With r2SCAN+D3(BJ), we obtain for vanadium on the mercury site in SnHgCu2Te4 (I-42m, no. 121) (on 1 of 4 sublattice sites) (remark: doubtful: the moment doesn't fit the electron count, so bands are partly filled on this k-mesh) a net magnetic moment of the simulation cell (spin only) of 2.635 Bohr magnetons and a largest on-site spin moment of 2.468 Bohr magnetons.

With MGGAC, we obtain for silicon on the antimony site in In3SbS6 (P2_1/m, no. 11) (on 1 of 4 sublattice sites) a net magnetic moment of the simulation cell (spin only) of 1.011 Bohr magnetons and a largest on-site spin moment of 0.298 Bohr magnetons.